Computed values

Calculations on the 119Sn Mössbauer parameters of Ba₃Au₉Sn₂ [Immm] with DFT-r2SCAN yield an isomer shift at Sn nuclei (CaSnO₃ or SnO₂ standard) of 2.41 mm/s, a Sn quadrupole splitting of 0.62 mm/s, an electric field gradient V_zz at Sn of -6.81 ×10²¹ V/m² and an EFG asymmetry parameter η at the Sn site of 0.80.
With r2SCAN+rVV10, we obtain for the 119Sn Mössbauer parameters of Rb₂Sn₂Te₃ [C2/c] an isomer shift at Sn nuclei (CaSnO₃ or SnO₂ standard) of 3.24 mm/s, a Sn quadrupole splitting of 0.95 mm/s, an electric field gradient V_zz at Sn of -11.4 ×10²¹ V/m² and an EFG asymmetry parameter η at the Sn site of 0.28.